Computed values

According to r²SCAN+rVV10, PaCsS<sub>3</sub> (Pm-3m, no. 221) has a ρ of 5.23 g/cc and a cohesive energy of the solid of 5.22 eV atom⁻¹. At the DFT-r2SCAN level, a-Ti–W–B (64 at.% Ti, 6 at.% W and 30 at.% B) (remark: a learned potential made the glass) shows a mass density of 5.52 g/cc. At the DFT-PBEsol level, Co<sub>6</sub>Hf<sub>2</sub>B (Fm-3m, no. 225) (-1.5% (001) biaxial strain) shows a ρ of 11.89 g/cc, a mean distance to the closest neighbouring atom of 2.076 Å, a shortest B–X distance (X in the first shell) of 1.921 Å, a distance from boron to the furthest atom in its first coordination sphere of 1.950 Å and a lattice strain perpendicular to the (001) planes of 1.407 %. At the DFT-r2SCAN level, InNi<sub>4</sub>Er (F-43m, no. 216) shows a ρ of 10.24 g/cc, a decomposition energy ΔE<sub>d</sub> (compound minus competing phases) of -38 meV atom⁻¹ and an electronic density of states at the Fermi level N(E<sub>F</sub>) of 0.73 per eV per atom. At the r²SCAN+rVV10 level, glassy In–As–Te–Se (14 at.% In, 5 at.% As, 9 at.% Te and 72 at.% Se) (remark: a learned potential made the glass) shows a mass density of 4.95 g/cc. According to DFT-r2SCAN, CdNaCsS<sub>2</sub> (I-4m2, no. 119) has a ρ of 3.924 g/cc, a mean distance to the closest neighbouring atom of 2.874 Å, a lattice parameter a of 4.429 Å, a c lattice constant of 14.35 Å and an average nearest-neighbor distance at the 4-coordinate Cd site of 2.644 Å. According to r²SCAN+rVV10, TaScO<sub>3</sub>S (P-1, no. 2) has a ρ of 6.27 g/cc, a decomposition energy ΔE<sub>d</sub> (compound minus competing phases) of 87 meV atom⁻¹ and a cohesive energy of the solid of 6.98 eV atom⁻¹. At the r²SCAN+rVV10 level, BaBi2Ge (I-42d) shows a ρ of 7.28 g/cc, a decomposition energy ΔE<sub>d</sub> (compound minus competing phases) of 228 meV atom⁻¹, a cohesive energy of the solid of 3.23 eV atom⁻¹ and an electronic density of states at the Fermi level N(E<sub>F</sub>) of 0.20 per eV per atom. According to DFT-r2SCAN, zircon-type VYO<sub>4</sub> has a ρ of 4.24 g/cc, a decomposition energy ΔE<sub>d</sub> (compound minus competing phases) of -200 meV atom⁻¹ and a cohesive energy of the solid of 6.65 eV atom⁻¹. As measured, it has a density of 4.23 g/cm³ (single crystal, 300 K). At the r²SCAN+rVV10 level, Br2C16Pr (Imma) shows a ρ of 2.89 g/cc, a decomposition energy ΔE<sub>d</sub> (compound minus competing phases) of 56 meV atom⁻¹ and an electronic density of states at the Fermi level N(E<sub>F</sub>) of 0.15 per eV per atom. According to DFT-r2SCAN, Sc6AsN5 (P31m) has a ρ of 3.628 g/cc, a mean distance to the closest neighbouring atom of 2.133 Å, a lattice parameter a of 6.364 Å, a c lattice constant of 5.411 Å and a first-shell ⟨d⟩ at the Sc site of 2.124 Å. According to r²SCAN+rVV10, amorphous Zr51Al30Y19 oxide (remark: a learned potential made the glass) has a mass density of 4.86 g/cc. According to DFT-PBEsol, Al<sub>2</sub>Fe<sub>6</sub>O (Fm-3m, no. 225) has a ρ of 7.025 g/cc, a mean distance to the closest neighbouring atom of 2.042 Å, a lattice parameter a of 7.262 Å and a first-shell ⟨d⟩ at the Fe site of 1.892 Å. At the DFT-r2SCAN level, antiperovskite Mg<sub>3</sub>SbN shows a ρ of 4.23 g/cc and a cohesive energy of the solid of 3.25 eV atom⁻¹. According to DFT-r2SCAN, Pu2C3-type Y<sub>2</sub>C<sub>3</sub> has a ρ of 5.07 g/cc. Measurements on Y2C3 (I-43d) find a density of 5.09 g/cm³ (Pu2C3 type, X-ray density; prepared at 70 kbar, 1300 C, X-ray diffraction). According to r²SCAN+rVV10, InZnN<sub>2</sub> (I-42d, no. 122) has a ρ of 6.42 g/cc, a cohesive energy of the solid of 3.27 eV atom⁻¹ and an electronic density of states at the Fermi level N(E<sub>F</sub>) of 0.607 per eV per atom. According to r²SCAN+rVV10, TlHf<sub>2</sub>N (P6<sub>3</sub>/mmc, no. 194) has a ρ of 14.24 g/cc, a cohesive energy of the solid of 6.20 eV atom⁻¹ and an electronic density of states at the Fermi level N(E<sub>F</sub>) of 0.363 per eV per atom. According to DFT-r2SCAN, Al<sub>4</sub>Ag<sub>2</sub>MoNb (P-4m2, no. 115) has a ρ of 6.649 g/cc, a mean distance to the closest neighbouring atom of 2.651 Å, a lattice parameter a of 3.750 Å, a c lattice constant of 9.104 Å and an average nearest-neighbor distance at the 12-coordinate Ag site of 2.850 Å. At the a learned potential level, glassy SiYLaON (22 at.% Si, 12 at.% Y, 6 at.% La, 38.4 at.% O and 21.6 at.% N) shows a mass density of 4.228 g/cc, a total atomic number density of 74.158 atoms/nm³ and a mean coordination of the cations of 5.243. According to r²SCAN+rVV10, ScLiGeS<sub>4</sub> (Pnma, no. 62) has a ρ of 2.94 g/cc, a decomposition energy ΔE<sub>d</sub> (compound minus competing phases) of 30 meV atom⁻¹ and a cohesive energy of the solid of 4.47 eV atom⁻¹. According to a learned potential, glassy Ge–Te–Se (19 at.% Ge, 11.3 at.% Te and 69.7 at.% Se) has a mass density of 4.199 g/cc, a total atomic number density of 30.362 atoms/nm³ and an average coordination number Z of 2.390. At the DFT-r2SCAN level, Ho2Co12Si7 (P-6) shows a ρ of 7.94 g/cc, a decomposition energy ΔE<sub>d</sub> (compound minus competing phases) of 28 meV atom⁻¹ and an electronic density of states at the Fermi level N(E<sub>F</sub>) of 0.60 per eV per atom. At the DFT-PBEsol level, Ru<sub>2</sub>Co<sub>5</sub> (C2/m, no. 12) shows a ρ of 10.76 g/cc, a mean distance to the closest neighbouring atom of 2.470 Å, a lattice parameter a of 7.885 Å, a lattice parameter b of 3.510 Å, a c lattice constant of 5.592 Å and a cell angle beta (conventional cell) of 97.66 deg. At the DFT-r2SCAN level, CoTi<sub>2</sub>Na<sub>3</sub>O<sub>6</sub> (C2/m, no. 12) shows a ρ of 4.234 g/cc, a mean distance to the closest neighbouring atom of 2.078 Å, a lattice parameter a of 5.198 Å, a lattice parameter b of 8.983 Å, a c lattice constant of 5.645 Å and a cell angle beta (conventional cell) of 108.0 deg. According to r²SCAN+rVV10, WIn<sub>3</sub>O<sub>6</sub> (P-1, no. 2) has a ρ of 7.36 g/cc, a decomposition energy ΔE<sub>d</sub> (compound minus competing phases) of 41 meV atom⁻¹ and a cohesive energy of the solid of 5.22 eV atom⁻¹. According to DFT-r2SCAN, MnNi (Pnma) has a ρ of 7.91 g/cc, a decomposition energy ΔE<sub>d</sub> (compound minus competing phases) of 88 meV atom⁻¹, a cohesive energy of the solid of 4.14 eV atom⁻¹ and an electronic density of states at the Fermi level N(E<sub>F</sub>) of 0.41 per eV per atom. At the DFT-PBEsol level, W<sub>3</sub>Cr<sub>3</sub>B<sub>8</sub> (P-1, no. 2) shows a ρ of 10.71 g/cc, a mean distance to the closest neighbouring atom of 1.965 Å, a lattice parameter a of 4.275 Å, a lattice parameter b of 4.295 Å, a c lattice constant of 7.038 Å and an average distance from Cr to its 7 nearest neighbors of 2.258 Å. At the DFT-PBEsol level, FeCo2Zn (Fm-3m) shows a ρ of 9.00 g/cc, a decomposition energy ΔE<sub>d</sub> (compound minus competing phases) of 20 meV atom⁻¹ and an electronic density of states at the Fermi level N(E<sub>F</sub>) of 0.76 per eV per atom. According to r²SCAN+rVV10, In3NbS6 (Cm) has a ρ of 4.47 g/cc, a decomposition energy ΔE<sub>d</sub> (compound minus competing phases) of 147 meV atom⁻¹ and a cohesive energy of the solid of 4.09 eV atom⁻¹. According to r²SCAN+rVV10, MgB<sub>7</sub> (Cmmm, no. 65) has a ρ of 2.47 g/cc, a decomposition energy ΔE<sub>d</sub> (compound minus competing phases) of 180 meV atom⁻¹ and a cohesive energy of the solid of 5.72 eV atom⁻¹. When MgB7 (MgAlB14 type, Imma) is measured, the density is 2.59 g/cm³ (powder). At the DFT-r2SCAN level, Mo<sub>3</sub>Ni<sub>2</sub>Cu<sub>2</sub>O<sub>12</sub> (Pnma, no. 62) shows a ρ of 5.15 g/cc, a decomposition energy ΔE<sub>d</sub> (compound minus competing phases) of 15 meV atom⁻¹ and a cohesive energy of the solid of 5.25 eV atom⁻¹. According to DFT-r2SCAN, Ba2ZrNbO6 (Pmma) (2 + 2 superlattice) has a ρ of 6.431 g/cc, a mean distance to the closest neighbouring atom of 2.231 Å, a lattice parameter a of 5.870 Å, a lattice parameter b of 4.157 Å, a c lattice constant of 11.74 Å and an average distance from Zr to its 6 nearest neighbors of 2.098 Å.